Simulation summary

compound & space group & theory & ħω_p (directional average) [eV] & ⟨ρλ⟩ (orientational average) [10⁻¹⁶ Ω m²] \\
\hline
cubic AgAu$_{4}$Sr & F$\bar{4}$3m & r2SCAN & 4.667 & 19.00 \\